LiTlPuCl6 (P-31c) / r²SCAN+rVV10 / enthalpy of formation: -1.93 eV per atom